Calculated properties

1. C14H14Cl2N4Zn (P21): r²SCAN+rVV10 gap slope with pressure -115 meV/GPa, computed gap slope with log volume 1.54 eV, computed least direct gap slope with log volume 1.56 eV, hydrostatic bulk modulus 13.5 GPa
2. monoclinic Fe₅O₈ (#12): r²SCAN+U gap slope with pressure 17.5 meV/GPa, computed gap slope with log volume -2.46 eV, computed least direct gap slope with log volume -1.95 eV, log moment slope with log volume 0.15, hydrostatic bulk modulus 141 GPa
3. orthorhombic Cu₂O(SO₄) (#58): r2SCAN meta-GGA gap slope with pressure 28.0 meV/GPa, computed gap slope with log volume -1.55 eV, computed least direct gap slope with log volume -1.74 eV, log moment slope with log volume -0.08, hydrostatic bulk modulus 55.2 GPa
4. tetragonal YBi₂O₄Cl (#123): r2SCAN meta-GGA gap slope with pressure -19.4 meV/GPa, computed gap slope with log volume 1.35 eV, computed least direct gap slope with log volume 2.19 eV, hydrostatic bulk modulus 69.7 GPa